Simulation summary

Compound  Symmetry  Functional  Remark  Result
V4Au2CN  P-3m1  r2SCAN meta-GGA  -  total magnetic moment per formula unit 0.00 μB
cubic Mo₄GaS₈  -  rev-vdW-DF2  -  net magnetic moment 0.87 μB per formula unit
NaAcSb₂Se  P2₁/m, No. 11  r²SCAN+rVV10  -  total magnetic moment 0.00 μB per formula unit
Cu₄Te₃  R3̄m, No. 166  rev-vdW-DF2  -  total magnetic moment 0.00 μB per formula unit
Ca₄LaBiTa₂O₁₂  P1, No. 1  r2SCAN meta-GGA  -  magnetic moment per formula unit 0.00 μB
FeO(NO₃)  Pna2₁, No. 33  r²SCAN+U+rVV10  -  total magnetic moment per formula unit 0.00 μB
RbSnBr₃  Cmcm, No. 63  r²SCAN+rVV10  -  net magnetic moment 0.00 μB per formula unit
Mg5NbRh4  Cmmm  r2SCAN meta-GGA  -  magnetic moment 0.00 μB/formula unit
BaLaInO₄  Pca2₁, No. 29  HSE06 hybrid DFT  -  magnetic moment per formula unit 0.00 μB
V₃Pd₁₀Tl₉  C2/m, No. 12  DFT (PBE)  another spin order may be lower  magnetic moment 2.90 μB per formula unit
K₂CN₂  C2/m, No. 12  PBE0  -  total magnetic moment 0.00 μB/formula unit
taaffeite (Mg₃BeAl₈O₁₆)  -  r2SCAN meta-GGA  -  magnetic moment 0.00 μB per formula unit
Mn2Co2Al7  C2/m  r2SCAN meta-GGA  -  net magnetic moment per formula unit 0.00 μB
high-temperature hexagonal CsCuCl₃  -  DFT (PBE)  -  magnetic moment 1.0 μB/formula unit
Si₂Se  Pmmn, No. 59  optB86b-vdW  -  magnetic moment 0.00 μB per formula unit
CeRu₂Si₂  I4/mmm, No. 139  DFT (PBEsol)  in its own antiferromagnetic order  total magnetic moment 0.00 μB/formula unit
Cs₂NaBi  Cmcm, No. 63  r2SCAN meta-GGA  -  net magnetic moment per formula unit 0.00 μB
CrCu2Pd  P4/mmm  DFT (PBEsol)  another spin order may be lower  magnetic moment 4.07 μB/formula unit
Pb₃ZnTiGe₄O₁₄  C2, No. 5  DFT (PBEsol)  -  magnetic moment 0.00 μB per formula unit
chalcopyrite MgGeSb₂  -  r²SCAN+rVV10  -  magnetic moment 0.00 μB per formula unit
Co₄InGaO₇  P6₃/mmc, No. 194  PBE+U  -  magnetic moment 0.00 μB per formula unit
Ca₅Mn₅O₁₃  P4/m, No. 83  r²SCAN+rVV10  not the ground state  total spin moment 19.00 μB per formula unit
Mg4CuAg3Sb4  I-4c2  r2SCAN meta-GGA  -  magnetic moment 0.00 μB per formula unit
BaSrAuN  Cmcm  r2SCAN meta-GGA  -  net magnetic moment 0.00 μB/formula unit
Cu₂Ta₂Se₅  P3̄m1, No. 164  r²SCAN+rVV10  -  net magnetic moment 0.00 μB per formula unit
CoMn₇  Fm3̄m, No. 225  AM05  doubtful; another spin order may be lower  magnetic moment 0.57 μB per formula unit
Ti2Fe3Si4  Cmce  r2SCAN meta-GGA  -  magnetic moment 3.90 μB/formula unit
YMnPt  P6₃/mmc, No. 194  r2SCAN meta-GGA  -  magnetic moment 0.00 μB/formula unit
Li₃Ga₂H₈(BH₄)  C2, No. 5  r2SCAN meta-GGA  -  net moment per formula unit 0.00 μB
VSiCSn  P3m1, No. 156  MS2  another spin order may be lower  net moment 3.37 μB per formula unit
RbAgAu2Te2  C2/m  r²SCAN+rVV10  -  total spin moment per formula unit 0.00 μB
alpha-Hg₃S₂Cl₂  -  r²SCAN+rVV10  -  total magnetic moment 0.00 μB/formula unit